DFT results

When Pd4MgSc2Y in R-3m, no. 166 is calculated with r2SCAN, the ⟨ε2^inter⟩ (800–2500 nm) is 26. When CaCsBr3 in I4/mcm, no. 140 is calculated with r²SCAN+rVV10, the hole effective mass in the ab plane is 2.9 m0 and the hole mass parallel to the c-axis is 1.2 m0. We ran HSE06 + SOC on Ga4ZnAs4S in R3m, no. 160 and found that its intrinsic electrical conductivity divided by the relaxation time at 900 K is 0.00087 ×10¹⁸ per Ω m s. When NH4SnBr3 in R3 is calculated with r²SCAN+rVV10 shifted to the HSE06 gap, the long-wavelength refractive index is 2.06, the electronic contribution to the dielectric constant is 4.22, the RI at 589 nm is 2.30, the optical birefringence (λ → ∞) is 0.070, the optical birefringence at 589 nm is 0.121 and the threshold energy for direct absorption of 1 per micrometer is 2.33 eV. When Ni2Tl2NaF7 in I4/mmm, no. 139 is calculated with r²SCAN+U, the electric field gradient Vzz at Na is 0.025 ×10²¹ V/m², the ηQ(Na) is 0.01, the absolute value of eQV_zz/h at the sodium nucleus is 0.062 MHz, the highest nuclear quadrupole resonance frequency of sodium is 0.031 MHz, the electric field gradient Vzz at Tl is 3.67 ×10²¹ V/m² and the ηQ(Tl) is 0.00. When CaRh2In3 in Cmcm is calculated with r2SCAN, the interband contribution to ε2 at 0.5 eV is 95, the interband contribution to ε2 at 0.75 eV is 43, the interband contribution to ε2 at 1 eV is 21, the interband contribution to ε2 at 1.25 eV is 15, the interband contribution to ε2 at 1.5 eV is 11 and the interband contribution to ε2 at 2 eV is 13. We ran r2SCAN on Sn2Ca3S7 in Pbam, no. 55 and found that its VB1–VB2 splitting is 0.00 eV. When Sc4SbS2 in Cmcm is calculated with r2SCAN, the compression modulus is 91 GPa. When the N_{Se}-N_{Se} associate in ZnSe is calculated with HSE06 (remark: the host may rearrange around N_Se–N_Se(+2)), the metastable E(+2/+1) - E_VBM is 1.47 eV and the metastable E_CBM - E(+2/+1) is 0.95 eV. We ran r²SCAN+U on Cu2Mn(PO4)2 in P1 and found that its Bader volume averaged over Cu sites is 10.8 Å3, its Bader volume averaged over Mn sites is 10.7 Å3, its Bader volume averaged over P sites is 2.7 Å3 and its Bader volume averaged over O sites is 13.7 Å3. We ran r²SCAN shifted to the HSE06 gap on BaSi2TeO8 in C2/m, no. 12 and found that its threshold energy for direct absorption of 1 per micrometer is 4.76 eV, its calculated E_onset − Eg is 0.28 eV, its threshold energy for direct absorption of 10 per micrometer is 5.41 eV, its α at 589 nm (direct transitions only) is 0.00 per μm and its theoretical maximum power conversion efficiency of a 0.5 μm thick solar cell from direct absorption is 0.0 %. We ran r2SCAN on PbAs2O6 in P-31m, no. 162 and found that its Bader volume averaged over Pb sites is 22.0 Å3, its Bader volume averaged over As sites is 6.0 Å3 and its Bader volume averaged over O sites is 13.4 Å3. We ran r2SCAN on ThPt2O4 in I4_1/a, no. 88 and found that its shear modulus of elasticity is 52 GPa and its E-modulus is 144 GPa. When SnSi6C2Ge5 in R3m, no. 160 is calculated with PBEsol, the c33 is 214.7 GPa, the c44 is 52.79 GPa, the VRH Poisson's ratio is 0.241, the Vickers hardness (empirical model) is 8.630 GPa, the polycrystalline longitudinal sound velocity is 6.270 km/s and the transverse acoustic velocity vT in polycrystalline form is 3.665 km/s. When Sn2Zn3O7 in Cmc2_1, no. 36 is calculated with r2SCAN, the mean force-constant self-term for Zn is 154 N/m, the mean force-constant self-term for Sn is 411 N/m and the mean force-constant self-term for O is 212 N/m. We ran r2SCAN on TaCuO3 in C2/m, no. 12 and found that its √⟨u_a²⟩ of O at 298 K is 0.102 Å, its RMS atomic displacement (O, b axis, 298 K) is 0.115 Å and its rms displacement of O along c at 298 K is 0.097 Å. When Zn15Cu2Ca2 in R-3m, no. 166 is calculated with r²SCAN+rVV10, the compression modulus is 88 GPa. We ran SevenNet-0+D3(BJ) (machine-learned potential) on ScAcTeO6 in P312, no. 149 and found that its volume is 14.9 Å^3/atom. When As2O5 in P4_12_12, no. 92 (T = 600 K) is calculated with r2SCAN, the lattice thermal conductivity along the a axis is 1.6 W/(m K), the phonon thermal conductivity along b is 1.6 W/(m K) and the lattice thermal conductivity along [001] is 4.3 W/(m K). When Co3La2Ge in R-3m, no. 166 is calculated with PBEsol (remark: without LO-TO splitting), the highest phonon wavenumber at q = 0 (without LO–TO splitting) is 262 cm-1. We ran r²SCAN+rVV10 on hexagonal nickel antimonide (10-10) on top of t-HfO2(001) (remark: this method failed a lab check: work of separation) and found that its interfacial work of separation is 0.34 J/m². When cubic yttrium dititanate (110) on top of cubic cesium hexachloroplatinate (110) is calculated with r²SCAN+rVV10, the interfacial work of separation is 0.54 J/m², the minimum distance across the interface d_min is 2.91 Å and the interface dipole (ID) is -0.23 eV. We ran r²SCAN+rVV10 on Rb2SmErS4 in P2/m (remark: 4f levels left out) and found that its E_above_hull is 4 meV per atom and its crystallographic density Dx is 4.70 g/cm3. We ran r2SCAN on Cu5Pt2Pd2 in P-1, no. 2 and found that its CIELAB lightness L* is 83, its CIELAB a* is 0.00, its CIELAB b* is 4 and its chroma C* is 4.